Q: What does r²SCAN+rVV10 with HSE06 band edges give for H at an interstitial site (H$_\text{i}$) in monoclinic Sb$_{2}$Se$_{3}$ (C2/m, no. 12) (in the growth regime where the defect forms most readily)?
A: The defect formation energy ΔH$_{D}$,q (q = +1, E$_{F}$ = E$_{V}$) is 0.85 eV and the defect formation energy ΔH$_{D}$,q (q = -1, E$_{F}$ = E$_{V}$) is 1.96 eV.